Calculated properties

Calculations on AuPt2S4 [P2/m] with r2SCAN meta-GGA yield an electron mass (along b) of 0.26 m_e, an electron mass (at 11° from [101]) of 0.31 m_e and an electron mass (at 7° from [10−1]) of 0.46 m_e.

Calculations on FeSiU [Pnma] with r2SCAN meta-GGA yield a shear modulus of 53 GPa.

With r2SCAN+rVV10, we obtain for C13H15NO3 [P-1] an electrons per atom (filled shells, N 2p) of 3.6 and a band centre from the valence band top (filled shells, N 2p) of -5.98 eV.

With HSE06 + SOC, we obtain for holes in PbBi6O4(PO4)4 [P-1] a highest power factor over relaxation time (300 K) of 5.8 ×10¹⁰ W/(m K² s), a highest power factor over relaxation time (600 K) of 9.2 ×10¹⁰ W/(m K² s) and a highest power factor over relaxation time (900 K) of 11 ×10¹⁰ W/(m K² s).